First-principles data

formula  symmetry  system  theory  lowest direct QP gap from one-shot GW starting from HSE06 [eV]  minimum direct gap minus fundamental gap (G0W0 on HSE06) [eV]
Ta₂Mg₂YLaCa₂O₁₂  P1  start: HSE06  G0W0 from HSE06  7.06  0.02